Computed values

r²SCAN+D4 predicts that InGa₃TeSe₃ (P3m1, no. 156) has a unit-cell volume of 218.7 Å³ and a number of formula units Z of 1.
r²SCAN gives NaLuF4 (P4/nbm) a unit-cell volume of 152.4 Å³, a number of formula units Z of 2 and a volume per atom of 12.70 Å³.
GFN1-xTB (tight binding) gives In₄NPAs₂ (I-4, no. 82) a unit-cell volume of 387.1 Å³ and a number of atoms in the cell of 16.
GGA-PBEsol predicts that BiSb₃Se₂Te₄ (Imm2, no. 44) has a unit-cell volume of 584.8 Å³ and a number of formula units Z of 2.
r²SCAN+rVV10 predicts that calcium lutetium telluride (CaLu₂Te₄) (R-3m, no. 166) has a unit-cell volume (hexagonal axes) of 682.7 Å³, a number of formula units Z of 3 and a volume per atom of 32.51 Å³.
LDA gives Sb₄Te₃ (R-3m, no. 166) a unit-cell volume (hexagonal axes) of 647.5 Å³ and a number of atoms in the cell of 21.
HSE gives vanadium ruthenium telluride (V₃RuTe₆) (R-3, no. 148) (remark: not the ground state) a unit-cell volume (hexagonal axes) of 728.6 Å³ and a number of formula units Z of 3.
GGA-PBE predicts that potassium tantalum niobium oxide (K₂TaNbO₆) (Fm-3m, no. 225) has a unit-cell volume of 521.2 Å³ and a number of atoms in the cell of 40.
SevenNet-0 (machine-learned potential) predicts that CaZn2Si2 (Imm2) has a unit-cell volume of 184.5 Å³ and a number of atoms in the cell of 10.
r²SCAN gives MS2-LiB a unit-cell volume of 91.36 Å³, a number of atoms in the cell of 8 and a volume per atom of 11.42 Å³.
vdW-DF gives MgVPO2F8 (Cm) a unit-cell volume (Z = 2) of 362.6 Å³ and a volume per atom of 13.94 Å³.
GGA-PBE gives InOF (Fddd, no. 70) a unit-cell volume (48 atoms) of 631.2 Å³.